First-principles data

compound  symmetry  case  theory  lattice thermal conductivity within one 100 nm grain (a) [W/(m K)]  lattice thermal conductivity within one 100 nm grain (b) [W/(m K)]  lattice thermal conductivity within one 100 nm grain (c) [W/(m K)]
MnHfO₄  #13  temperature: 600 K  r²SCAN+U  2.5  1.6  2.5
xenotime-type LuAsO₄  -  temperature: 600 K  DFT-r2SCAN  3.6  3.6  4.4